Formula  Space group  System  Method  Remark  Result
SrWON2  P1  electrons as charge carriers  r²SCAN+SOC  The undoped crystal's own electrons and holes change the coefficient by 10 μV/K or more up to 10¹⁹ per cm³ at 900 K, and the second set's often at heavier doping and lower temperature too. Those values hang on the gap, and on giving electrons and holes the same relaxation time. r2SCAN usually makes a gap too narrow. HSE06 gives these bands a gap of 1.41 eV  300 K Seebeck coefficient when doped to 1e+18 carriers per cubic centimeter -541 uV/K; 300 K Seebeck coefficient when doped to 1e+19 carriers per cubic centimeter -344 uV/K; 300 K Seebeck coefficient when doped to 1e+20 carriers per cubic centimeter -161 uV/K; 300 K Seebeck coefficient when doped to 1e+21 carriers per cubic centimeter -32 uV/K
Ba3MgGeN4(1 0 0) surface  Pnna  2 Ba termination above 2 N and 2 N  r2SCAN meta-GGA  The ionisation energy lies outside the usual range, so it may be wrong  unoccupied surface-state depth (E_c − E_ss) 1.59 eV; azimuthally averaged tensile surface stress 0.9 N/m
Ir2AgZn9  P4/mmm  Al_Zn (site 1 of 4), site fraction 1/36  r²SCAN+rVV10  -  D(E) averaged from about 0.4 eV below to about 0.4 eV above E_F 0.275 states/eV per atom
CeSbN  P4/nmm  -  r2SCAN meta-GGA  -  5d-projected local density of states at the Fermi level per eV per cerium atom 0.064; 4f-projected local density of states at the Fermi level per eV per cerium atom 1.10; 5s-projected local density of states at the Fermi level per eV per antimony atom 0.029; 5p-projected local density of states at the Fermi level per eV per antimony atom 0.20; 2p-projected local density of states at the Fermi level per eV per nitrogen atom 0.005
Zr5Sn3Se  P63/mcm  -  r2SCAN meta-GGA  -  maximum phonon wavenumber 278 cm^-1; average phonon frequency 151 cm^-1; Debye temperature from the mean phonon frequency 290 K; largest phonon band gap 0 cm^-1; vibrational zero-point energy 28.1 meV per atom; c_v at 298 K 0.240 kJ/(kg K)
wolframite-type GaTaO4  -  -  HSE06+BSE  doubtful: the k-points may have missed a band edge, or a crossing of bands  binding energy of the lowest zero-momentum exciton 0.564 eV
Ga7P3As4  R3m  neutral As-on-Ga antisite (site 1 of 7), 42-atom cell, from the pure elements  DFT (PBEsol)  -  E_form 2.16 eV
PtSeTe  P-3m1  -  HSE06+D3(BJ)  -  lowest ω_opt(Γ) (< 0 if imaginary) 51.78 cm^-1
Ac2CdMnO6  C2/m  -  r²SCAN+U  -  magnetic moment 0.00 μB/atom
MgSc3Ru2(1 1 0) surface  P4/mmm  9.1 Å thick film  HSE06 hybrid DFT  -  calculated energy gap 0.00 eV
TlAg2RuBr8  P2/m  -  r²SCAN+rVV10  -  magnetic moment 0.00 μB/atom
Cu2HgSiSe2S2  C2  -  r²SCAN shifted to the HSE06 gap  -  zero-frequency electronic refractive index 2.87; electronic dielectric constant 8.22; index of refraction at 589 nm 3.12; birefringence Δn at long wavelengths 0.067; birefringence (λ = 589 nm) 0.137; direct absorption edge (α = 1 μm⁻¹) 1.26 eV